{"compound": "Cu2AlGaBr8", "space_group": "C2", "method": "PET-OMat-S (machine-learned potential)", "unit cell volume [Å³]": 778.5, "number of formula units Z": 2}
{"compound": "NiCuP2O7", "space_group": "P-1", "method": "r2SCAN+U", "unit cell volume (Z = 2) [Å³]": 234.1, "volume per atom [Å³]": 10.64}
{"compound": "BiNi2Sb", "space_group": "P-6m2", "method": "SevenNet-0 (machine-learned potential)", "unit cell volume [Å³]": 74.24, "number of formula units Z": 1, "volume per atom [Å³]": 18.56}
{"compound": "C5H4N2O4Zn", "space_group": "P21/c", "method": "r2SCAN+rVV10", "unit cell volume [Å³]": 628.5, "number of atoms in the cell": 64, "volume per atom [Å³]": 9.820}
{"compound": "PbNiPtCd", "space_group": "F-43m", "method": "LAK", "unit cell volume [Å³]": 304.7, "number of atoms in the cell": 16}
{"compound": "Ti2PbSrO6", "space_group": "Amm2", "method": "MACE-MPA-0 (machine-learned potential)", "unit cell volume [Å³]": 253.9, "number of formula units Z": 2, "volume per atom [Å³]": 12.70}
{"compound": "RuCoSi4", "space_group": "P4/mmm", "method": "SevenNet-0 (machine-learned potential)", "unit cell volume (6 atoms) [Å³]": 83.61}
{"compound": "Bi4Sb2Se4Te5", "space_group": "Cm", "method": "LDA", "unit cell volume [Å³]": 902.9, "number of formula units Z": 2, "volume per atom [Å³]": 30.10}
{"compound": "Hf4ScGaN2", "space_group": "P-6m2", "method": "PBEsol", "unit cell volume (8 atoms) [Å³]": 129.1}
{"compound": "In3Ga2AsSb4", "space_group": "R3m", "method": "WC", "unit cell volume (hexagonal axes) [Å³]": 942.6, "number of atoms in the cell": 30, "volume per atom [Å³]": 31.42}
{"compound": "Y5Zn2", "space_group": "C2/c", "method": "r2SCAN", "unit cell volume (Z = 4) [Å³]": 785.4}
{"compound": "Sn3GaNi4Ca2", "space_group": "P-4m2", "method": "r2SCAN", "unit cell volume (10 atoms) [Å³]": 189.0}
{"compound": "C12H8N2S4", "space_group": "P-1", "method": "r2SCAN+D3(BJ)", "unit cell volume [Å³]": 300.8, "number of formula units Z": 1}
{"compound": "Rh3Sb", "space_group": "Pm-3m", "method": "r2SCAN", "unit cell volume (4 atoms) [Å³]": 60.52}
{"compound": "GaYO3", "space_group": "R-3c", "method": "MACE-MPA-0 (machine-learned potential)", "unit cell volume (hexagonal axes) [Å³]": 341.3, "number of formula units Z": 6}
{"compound": "SrRh4As2", "space_group": "P42/mnm", "method": "r2SCAN", "unit cell volume (14 atoms) [Å³]": 234.5}
{"compound": "Ba3BiN", "space_group": "Pm-3m", "method": "r2SCAN+rVV10", "unit cell volume (5 atoms) [Å³]": 167.5}
{"compound": "simple cubic antimony", "method": "PBE", "unit cell volume (1 atom) [Å³]": 30.06, "volume per atom [Å³]": 30.06}
{"compound": "CoMnGe", "space_group": "Cmcm", "method": "PBEsol", "unit cell volume [Å³]": 140.8, "number of formula units Z": 4, "volume per atom [Å³]": 11.74}
{"compound": "distrontium silicide", "space_group": "Pnma", "method": "PBEsol", "unit cell volume (12 atoms) [Å³]": 385.0, "volume per atom [Å³]": 32.08}
{"compound": "PdCa3As4", "space_group": "Immm", "method": "PET-OMAD-S (machine-learned potential)", "unit cell volume [Å³]": 377.0, "number of atoms in the cell": 16}
{"compound": "CsV6Sb6", "space_group": "C2/m", "method": "r2SCAN+rVV10", "unit cell volume (26 atoms) [Å³]": 614.9, "volume per atom [Å³]": 23.65}
{"compound": "ReMoS2Se2", "space_group": "Cm", "method": "PBE+D3(BJ)", "unit cell volume [Å³]": 217.8, "number of atoms in the cell": 12, "volume per atom [Å³]": 18.15}
{"compound": "aluminum oxychloride", "space_group": "Pmmn", "method": "PBE+D3(BJ)", "unit cell volume (Z = 2) [Å³]": 89.58}
{"compound": "La2MnCo3Ge4", "space_group": "C222", "method": "r2SCAN", "unit cell volume [Å³]": 359.6, "number of formula units Z": 2}
{"compound": "GdMnO3", "space_group": "Pnma", "method": "r2SCAN+U", "unit cell volume (Z = 4) [Å³]": 233.2, "volume per atom [Å³]": 11.66}
{"compound": "SrBa3Ge2O8", "space_group": "Amm2", "method": "r2SCAN", "unit cell volume (28 atoms) [Å³]": 404.5}
{"compound": "Ta2Mg2O5", "space_group": "P-1", "method": "r2SCAN", "unit cell volume [Å³]": 404.3, "number of atoms in the cell": 36}
{"compound": "Mn2CsF6", "space_group": "Pnma", "method": "r2SCAN+U", "unit cell volume (Z = 4) [Å³]": 577.8}
{"compound": "Ca3SrGe2O8", "space_group": "Amm2", "method": "rigid-ion Morse (force field)", "unit cell volume (28 atoms) [Å³]": 338.5, "volume per atom [Å³]": 12.09}
{"compound": "Rh15FeO24", "space_group": "P1", "method": "r2SCAN+U", "unit cell volume (Z = 1) [Å³]": 413.6, "volume per atom [Å³]": 10.34}
{"compound": "Al2ScNa3Se6", "space_group": "C2/m", "method": "r2SCAN", "unit cell volume [Å³]": 521.0, "number of atoms in the cell": 24}